Simulation summary

orthorhombic SiP2 (Pnma); r2SCAN+rVV10; electron effective mass along the b axis 0.16 m₀; electron effective mass m<sub>e</sub>* along the a direction 1.4 m₀; electron effective mass along c 3.1 m₀
C<sub>3</sub>H<sub>6</sub>KO<sub>7</sub>P (P2<sub>1</sub>2<sub>1</sub>2<sub>1</sub>); r2SCAN+rVV10; electron effective mass along the b axis 20 m₀; electron effective mass along c 21 m₀
lithium hexafluororhodate(IV) (P4<sub>2</sub>/mnm); r2SCAN; m<sub>e</sub>* in the ab plane 16 m₀; electron effective mass along c 7.7 m₀
SrSn2Te3 (P-3m1); r2SCAN+rVV10; m<sub>e</sub>* in the ab plane 0.19 m₀; electron effective mass along c 0.93 m₀
BiCuSCl<sub>2</sub> (Cmcm); r2SCAN; electron effective mass m<sub>e</sub>* along the a direction 0.22 m₀; electron effective mass along c 0.47 m₀; electron effective mass along the b axis 5.7 m₀
K<sub>4</sub>(CO<sub>3</sub>)<sub>2</sub>·3H<sub>2</sub>O (C2/c); r2SCAN+rVV10; effective electron mass at 12° to the c direction 0.58 m₀; electron effective mass at 12° from the normal to the bc plane 0.65 m₀; electron effective mass along the b axis 0.80 m₀
C<sub>2</sub>H<sub>6</sub>KN<sub>4</sub>O<sub>4</sub>P (Fdd2); r2SCAN+rVV10; electron effective mass m<sub>e</sub>* along the a direction 5.9 m₀; electron effective mass along the b axis 9.9 m₀
Rb2H7P3O9 (P-1); r2SCAN; effective electron mass along a direction 15° from [010] 1.5 m₀; effective electron mass at 18° to the c direction 2.3 m₀; electron effective mass at 20° from the normal to the bc plane 4.3 m₀
Na<sub>3</sub>MnBr<sub>6</sub> (C2/c); r2SCAN+U+rVV10; m<sub>e</sub>* (8° from [101]) 1.8 m₀; m<sub>e</sub>* (24° from [10−1]) 2.9 m₀; electron effective mass along the b axis 19 m₀
K<sub>2</sub>NiMo<sub>2</sub>O<sub>8</sub> (Cmce); r2SCAN+U; electron effective mass along c 4.4 m₀; electron effective mass m<sub>e</sub>* along the a direction 5.2 m₀
C<sub>12</sub>H<sub>8</sub>O<sub>2</sub> (P2<sub>1</sub>/c); r2SCAN+rVV10; electron effective mass in a direction tilted 3 degrees from the a axis 0.93 m₀; electron effective mass at 3° from the normal to the ab plane 10 m₀
Zn<sub>3</sub>Mo<sub>2</sub>O<sub>9</sub> (P2<sub>1</sub>/m); r2SCAN; electron effective mass along the b axis 4.5 m₀; effective electron mass at 18° to the c direction 6.9 m₀; electron effective mass at 18° from the normal to the bc plane 9.1 m₀
C<sub>4</sub>H<sub>8</sub>Br<sub>2</sub>CuN<sub>2</sub>O<sub>4</sub> (C2/c); r2SCAN+rVV10; effective electron mass at 4° to the c direction 14 m₀; electron effective mass along the b axis 24 m₀
CaHf<sub>7</sub>O<sub>15</sub> (P-1); r2SCAN; m<sub>e</sub>* (8° from [01−1]) 3.2 m₀; electron effective mass at 9° from the normal to the bc plane 10 m₀; m<sub>e</sub>* (14° from [011]) 12 m₀
Sr<sub>6</sub>NiRu<sub>2</sub>O<sub>12</sub> (C2/m); r2SCAN+U; electron effective mass along the b axis 18 m₀; m<sub>e</sub>* (23° from [101]) 48 m₀
Tl<sub>2</sub>MgNpS<sub>4</sub> (P2/m); r2SCAN+rVV10; electron effective mass along the b axis 2.5 m₀; electron effective mass m<sub>e</sub>* along the a direction 4.0 m₀